Calculated properties

Within SevenNet-l3i5 (machine-learned potential), Al$_{2}$BN$_{3}$ in P6$_{3}$mc is found to have a volume of the unit cell (Z = 2) of 109.8 Å³ and a volume per atom of 9.148 Å³. GeSc$_{4}$SiZn$_{6}$ in Fmm2 was studied in LDA, where its volume of the unit cell equals 767.1 Å³ and its number of formula units Z equals 4.